Simulation summary

According to PBEsol, tetragonal Ta2NbO6 (#136) has a conventional cell volume of 210.7 Å³, a number of formula units Z of 2 and a volume per atom of 11.70 Å³. At the HSE06 level, thio-LISICON Li4GeS4 shows a unit cell volume (36 atoms) of 665.6 Å³. According to r2SCAN+rVV10, rhombohedral Cs4La3PuTe8 (#166) has a volume of the conventional unit cell (hexagonal axes, Z = 3) of 2034 Å³. At the MACE-MPA-0 (machine-learned potential) level, Heusler LiAg2In shows a unit cell volume (16 atoms) of 292.5 Å³. At the r2SCAN+rVV10 level, tetragonal LaAgOTe (#129) shows a volume of the unit cell of 175.8 Å³, a number of formula units Z of 2 and a volume per atom of 21.97 Å³. According to optB88-vdW, AgPbSeF (P4/nmm) has a unit-cell volume of 165.2 Å³ and a number of formula units Z of 2. At the r2SCANh level, triclinic BaSr15In16O40 (#1) shows a volume of the unit cell (72 atoms) of 1121 Å³ and a volume per atom of 15.57 Å³. According to GFN1-xTB (tight binding), rhombohedral boron nitride has a volume of the unit cell (hexagonal axes, 6 atoms) of 55.45 Å³ and a volume per atom of 9.242 Å³. According to r2SCAN+rVV10, La4GeSbTe2 (P2/m) has a unit cell volume of 267.4 Å³ and a number of atoms in the cell of 8. At the PET-OMAD-S (machine-learned potential) level, monoclinic InAu2SnBi (#12) shows a unit-cell volume (Z = 4) of 487.7 Å³ and a volume per atom of 24.39 Å³. According to PBEsol, orthorhombic LaNi4Ga (#65) has a unit cell volume (12 atoms) of 171.3 Å³. According to PBEsol, tetragonal ordered Sn0.75Si0.25 (#115) has a volume of the unit cell of 122.9 Å³ and a number of atoms in the cell of 4.